First-principles data

| crystal | space group | functional | result |
|---|---|---|---|
| LaSi3N5 | P212121 | r2SCAN shifted to the HSE06 gap | refractive index at 589 nm (along a) 2.20; refractive index at 589 nm (along b) 2.19; refractive index at 589 nm (along c) 2.19 |
| CaRuAl4 | Pmma | DFT-r2SCAN | mean Bader basin volume (Ca) 14.2 Å³; mean Bader basin volume (Ru) 38.8 Å³; mean Bader basin volume (Al) 14.7 Å³ |